compound, space group, system, functional, remark, result
ZnIr2V, P4/mmm, -, DFT-HSE06, doubtful: it includes the strain energy of another functional's geometry, ΔHf -0.50 eV per atom
Ni2Ca2Ge2N, C2/m, -, DFT-r2SCAN, -, interband ε2 at 3 eV 8.9; interband ε2 at 5 eV 5.8
CsAsP2O8, R-3, -, DFT-r2SCAN, -, ΔHf -2.06 eV per atom
In2Cu2Te3S, C2, Cu vacancy defect, DFT-HSE06, -, trap level Et − Ev (0/-1) 0.03 eV; trap depth Ec − Et (0/-1) 0.96 eV
"amorphous As–Te–Se–S (27 at.% As, 29 at.% Te, 17 at.% Se and 27 at.% S)", -, -, r²SCAN+rVV10, a learned potential made the glass, volumetric mass density 4.400 g/cm^3; Young's modulus of elasticity 16.451 GPa; mean coordination number (MCN) 2.313; average distance between bonded atoms 2.462 angstrom; energy of formation 0.013 eV per atom
Pt3Co, R-3m, -, DFT-r2SCAN, -, bulk modulus B0 249 GPa
Na2GeSiS4, Pmn21, -, DFT-r2SCAN, -, electron DOS mass mde 0.82 m_0; effective density of states in the conduction band at 300 K 1.9e+19 cm^-3; energy separation between the two lowest conduction bands 0.00 eV; effective mass (holes) 0.67 m_0; hole density-of-states effective mass 2.9 m_0; valence-band effective DOS at 300 K 1.3e+20 cm^-3
GaCu3Sc2, Fmmm, -, DFT-r2SCAN, -, intraband plasma frequency 4.36 eV; root-mean-square Fermi velocity 4.32 ×10⁵ m/s; resistivity–mean free path product (ρλ) 12.3 ×10⁻¹⁶ Ω m²; lowest plasma frequency ωp 3.81 eV; maximum Drude plasma frequency 5.23 eV; product of resistivity and electron mean free path along the most favourable axis 8.91 ×10⁻¹⁶ Ω m²
ZnRu2Sc3, P-3m1, -, DFT-r2SCAN, -, bare intraband plasma frequency ħω_p 3.52 eV; lowest bare plasma energy over all polarisations 3.06 eV; lowest plasmon frequency 13.18 eV; solar absorptance of an opaque sample 42 %; visible light transmission (VLT) through a 10 nm film 30 %; width of the hyperbolic region 0.00 eV
Ba3Sr2CaTe6, C2/m, electrons, HSE06 + SOC, -, thermopower at 600 K for a doping level of 1e+18 cm⁻³ -572 uV/K; thermopower at 600 K for a doping level of 1e+19 cm⁻³ -374 uV/K; thermopower at 600 K for a doping level of 1e+20 cm⁻³ -186 uV/K; thermopower at 600 K for a doping level of 1e+21 cm⁻³ -55 uV/K
YLa3Te6, Pnnm, -, r²SCAN+rVV10, -, number of electrons in occupied 5p states per Te atom 4.5; centre of gravity of the occupied Te 5p states with respect to the top of the valence band -2.30 eV
Ga2Ir3W, P4/mmm, -, DFT-r2SCAN, -, W 5d partial density of states at the Fermi level per eV per W atom 0.62; Ir 5d partial density of states at the Fermi level per eV per Ir atom 0.32; Ga 4s partial density of states at the Fermi level per eV per Ga atom 0.048; Ga 4p partial density of states at the Fermi level per eV per Ga atom 0.11
I-42d CuAlTe2 (110) on top of I-42d CuInSe2 (110), -, -, r²SCAN+rVV10 with dielectric-dependent hybrid r²SCAN band edges, -, valence-band offset (CuAlTe2 minus CuInSe2) 0.27 eV
Pt5BaSi3, Cmcm, -, DFT-r2SCAN, -, Ba 5d partial density of states at the Fermi level per eV per Ba atom 0.32; Pt 5d partial density of states at the Fermi level per eV per Pt atom 0.27; Si 3p partial density of states at the Fermi level per eV per Si atom 0.31
Cd2CaSb2, P-3m1, -, r²SCAN+rVV10, -, Ca RMS displacement per axis at 0 K 0.058 angstrom; Cd RMS displacement per axis at 0 K 0.047 angstrom; Sb RMS displacement per axis at 0 K 0.041 angstrom
AlMn3Hf2, P63/mmc, -, DFT-r2SCAN, -, Hf-site Vzz 2.55 ×10²¹ V/m²; (Vxx − Vyy)/Vzz at the Hf site 0.55; Hf quadrupolar coupling magnitude 208 MHz; highest nuclear quadrupole resonance frequency of hafnium 43.1 MHz; Mn-site Vzz 3.14 ×10²¹ V/m²; (Vxx − Vyy)/Vzz at the Mn site 0.25
InKSb4, Pnma, "temperature: 600, bands: hse06, carriers: electrons, doping: 19", r²SCAN's bands fitted to HSE06's (with spin-orbit coupling), -, "HSE06 band gap of the underlying bands, including spin–orbit coupling 0.58 eV"
ReC2O2I2, R-3, -, DFT-HSE06, -, computed Eg 1.72 eV
I4/mcm Mo2B (001) deposited on Pnma CuSbS2 (001), -, -, r²SCAN+rVV10, this method failed a lab check: work of separation, work per unit area to separate the interface into two free surfaces 3.06 J/m^2
SnNi2Sb, R-3m, -, DFT-PBEsol, -, ρ_calc 8.601 g/cm^3; average distance from each atom to its closest neighbor 2.588 angstrom; lattice parameter along the a axis 3.859 angstrom; cell length c 16.07 angstrom; Ni-site bond length averaged over the 6 nearest neighbours 2.600 angstrom
BiIn2RbI6, R3, -, HISS, -, softest optical mode frequency at q = 0 (negative if unstable) 23.19 cm⁻¹
ZrSrGe2O7, C2, -, DFT-r2SCAN, signs depend on the cell's orientation, e14 0.53 C m⁻²; e16 0.35 C m⁻²; e21 -0.09 C m⁻²; e22 -0.35 C m⁻²; e23 -0.37 C m⁻²; e25 0.08 C m⁻²
Mn2NiTe4, Fd-3m, -, DFT-r2SCAN, -, shear elastic modulus 21.0 GPa; Young's modulus of elasticity 55.6 GPa; Poisson coefficient 0.32; ρ_calc 6.43 g/cm^3; bulk modulus −V(∂P/∂V) 52.0 GPa; universal anisotropy factor AU 0.07
Al3Ga5P3As5, P3m1, "In substituting for Ga (site 1 of 5), 1 in 15", DFT-r2SCAN, -, substitution energy 0.18 eV
CrGeSe3, R-3, -, r²SCAN+rVV10 and HSE06, -, strongest IR peak position 289 cm⁻¹; highest infrared intensity among the vibrational modes 243 km/mol; total IR intensity 565 km/mol; highest polar LO phonon frequency 300 cm⁻¹
Ga2Cu2Te3Se, C2, -, strained cells' stresses (r²SCAN+rVV10), -, longitudinal (P-wave) modulus fed into AMSET 100 GPa
C8H6CdCl2N4, Cmcm, electrons, r²SCAN + SOC, -, thermopower at 900 K for a doping level of 1e+18 cm⁻³ -756 uV/K; thermopower at 900 K for a doping level of 1e+19 cm⁻³ -557 uV/K; thermopower at 900 K for a doping level of 1e+20 cm⁻³ -358 uV/K; thermopower at 900 K for a doping level of 1e+21 cm⁻³ -150 uV/K
Pm2O3, P-3m1, -, DFT-r2SCAN, -, energy separation ΔE to the next valence band 0.24 eV
SnLa2O2S3, Pnma, -, DFT-HSE06, -, computed minimum direct energy gap 2.84 eV; computed Eg (with SOC) 2.79 eV; computed direct band gap with SOC 2.79 eV
NiFr2F5, P4/mmm, -, r²SCAN+U, -, ΔE to next VB (same spin) 0.35 eV
RhLi2Si2, R-3m, -, DFT-r2SCAN, -, mean Bader effective charge QB of Li 0.84 e; mean Bader effective charge QB of Rh -1.40 e; mean Bader effective charge QB of Si -0.14 e
NaBaSF, P4/nmm, +2.4% uniaxial strain along [001], DFT-PBEsol, -, mean atomic volume 22.1 Å^3/atom